Calculated properties

- fcc Sr, (100)-oriented surface, top layer Sr, then Sr: r2SCAN outward displacement of the outermost Sr atoms relative to the slab centre -0.10 Å
- CaIrIn4 (Pmma), (211) surface, ending in IrIn over Ca: r2SCAN outward displacement of the outermost Ir atoms relative to the slab centre -0.37 Å, outward displacement of the outermost In atoms relative to the slab centre -0.23 Å
- Ag3SbS4 (Pmn2_1), (100)-oriented surface, top layer AgS, then AgSbS2: r2SCAN outward displacement of the outermost S atoms relative to the slab centre 0.04 Å, outward displacement of the outermost Ag atoms relative to the slab centre -0.80 Å
- alpha-CaAlF5, (11-2)-oriented surface, top layer F, then F and F: r2SCAN outward displacement of the outermost F atoms relative to the slab centre -0.09 Å
- YRh3Si2 (Imma), (110) surface, ending in half a plane of Rh over Si: r2SCAN outward displacement of the outermost Rh atoms relative to the slab centre -0.28 Å
- Pd3Te4 (C2/m), (20-1)-oriented surface, top layer Te, then Pd: r2SCAN outward displacement of the outermost Te atoms relative to the slab centre -0.05 Å
- Ba3Mo2O7 (I4/mmm), (105) surface, ending in O over half a plane of O, O and Ba: r2SCAN+U outward displacement of the outermost O atoms relative to the slab centre -0.34 Å
- PF5 (I4/m), (110)-oriented surface, top layer F, then F and PF: r2SCAN+rVV10 outward displacement of the outermost F atoms relative to the slab centre 0.01 Å
- Y2Rh2In3 (C2/m), (010)-oriented surface, top layer Y2Rh2In3, then Y2Rh2In3: r2SCAN outward displacement of the outermost In atoms relative to the slab centre 0.12 Å, outward displacement of the outermost Y atoms relative to the slab centre -0.12 Å, outward displacement of the outermost Rh atoms relative to the slab centre -0.22 Å
- Zr3Pd2PtIn3 (P-62m), (10-10)-oriented surface, top layer a half-occupied layer of ZrPtIn, then In: r2SCAN outward displacement of the outermost Zr atoms relative to the slab centre -0.39 Å, outward displacement of the outermost In atoms relative to the slab centre 0.41 Å, outward displacement of the outermost Pt atoms relative to the slab centre -0.28 Å
- SrAl4O7 (C2/c), (100)-oriented surface, top layer a half-occupied layer of SrO, then AlO2: r2SCAN outward displacement of the outermost Sr atoms relative to the slab centre -0.69 Å, outward displacement of the outermost O atoms relative to the slab centre -0.42 Å
- Zr3NbC4 (R-3m), (01-18)-oriented surface, top layer Zr3NbC4, then Zr3NbC4: r2SCAN outward displacement of the outermost Zr atoms relative to the slab centre -0.06 Å, outward displacement of the outermost Nb atoms relative to the slab centre -0.25 Å
- orthorhombic Y2W3O12, (100)-oriented surface, top layer O, then O and WO: r2SCAN outward displacement of the outermost O atoms relative to the slab centre -0.16 Å
- YPdPt2 (P4/mmm), (001)-oriented surface, top layer a half-occupied layer of Pt, then YPd: r2SCAN outward displacement of the outermost Pt atoms relative to the slab centre -0.24 Å
- Mo2FeB2 (P4/mbm), (100)-oriented surface, top layer a half-occupied layer of Fe, then B: r2SCAN outward displacement of the outermost Fe atoms relative to the slab centre -0.07 Å
- PrSiP3 (Pna2_1), (010)-oriented surface, top layer P, then Si2P: r2SCAN outward displacement of the outermost P atoms relative to the slab centre 0.16 Å
- CsSmZnTe3 (Cmcm), (010)-oriented surface, top layer Cs, then 2 Te: r2SCAN+rVV10 outward displacement of the outermost Cs atoms relative to the slab centre -0.46 Å
- Y2Si2O7 (P2_1/m), (001)-oriented surface, top layer a half-occupied layer of Y, then O and 2 O: r2SCAN outward displacement of the outermost Y atoms relative to the slab centre -0.37 Å
- CaSc2S3 (P-3m1), (10-11)-oriented surface, top layer a half-occupied layer of Ca, then S: r2SCAN outward displacement of the outermost Ca atoms relative to the slab centre 0.03 Å
- DyZn2 (Imma), (001)-oriented surface, top layer 2 Zn, then Dy: r2SCAN outward displacement of the outermost Zn atoms relative to the slab centre -0.15 Å
- LaAu2Si2 (I4/mmm), (001) surface, ending in half a plane of Au over Si: r2SCAN outward displacement of the outermost Au atoms relative to the slab centre -0.47 Å
- Nd3Pt7Sb4 (C2/m), (010)-oriented surface, top layer Nd3Pt7Sb4, then Nd3Pt7Sb4: r2SCAN outward displacement of the outermost Sb atoms relative to the slab centre 0.38 Å
- andalusite (Al2SiO5), (110)-oriented surface, top layer 2 O, then a half-occupied layer of Al2Si2O2 and O: r2SCAN outward displacement of the outermost O atoms relative to the slab centre -0.10 Å
- NdZn2 (Imma), (110)-oriented surface, top layer Zn, then Nd: r2SCAN outward displacement of the outermost Zn atoms relative to the slab centre -0.30 Å
- Zr5C3N2 (R-3m), (10-110)-oriented surface, top layer Zr5C3N2, then Zr5C3N2: r2SCAN outward displacement of the outermost C atoms relative to the slab centre -0.02 Å, outward displacement of the outermost Zr atoms relative to the slab centre -0.11 Å, outward displacement of the outermost N atoms relative to the slab centre -0.06 Å
- K4Mo2O6S2·3H2O (C2/c), (10-1)-oriented surface, top layer K, then S: r2SCAN outward displacement of the outermost K atoms relative to the slab centre -0.69 Å
- La2YMg6 (P6/mmm), (10-10) surface, ending in LaMg2 over YMg2: r2SCAN outward displacement of the outermost Mg atoms relative to the slab centre -0.02 Å, outward displacement of the outermost La atoms relative to the slab centre -0.06 Å
- DyCuW2O8 (P-1), (100)-oriented surface, top layer a half-occupied layer of CuO2, then O: r2SCAN outward displacement of the outermost Cu atoms relative to the slab centre 0.27 Å
- Ca5TeSe4 (I4/m), (001) surface, ending in Ca5TeSe4 over Ca5TeSe4: r2SCAN+rVV10 outward displacement of the outermost Te atoms relative to the slab centre 0.28 Å, outward displacement of the outermost Se atoms relative to the slab centre -0.01 Å
- YRh3B2 (P6/mmm), (0001)-oriented surface, top layer a half-occupied layer of YB2, then 3 Rh: r2SCAN outward displacement of the outermost Y atoms relative to the slab centre -0.04 Å, outward displacement of the outermost B atoms relative to the slab centre -0.37 Å
- Ca4GeN4 (P-1), (001)-oriented surface, top layer Ca, then CaN: r2SCAN outward displacement of the outermost Ca atoms relative to the slab centre -0.01 Å
- α-Ni2SiO4, (110)-oriented surface, top layer a half-occupied layer of Ni, then 2 O, SiO, O, Ni, a half-occupied layer of Ni and Ni: r2SCAN+U outward displacement of the outermost Ni atoms relative to the slab centre -0.19 Å